DFT results

Y3Fe2Si3 (space group #63) by r2SCAN -> conventional cell volume (32 atoms) 604.2 Å³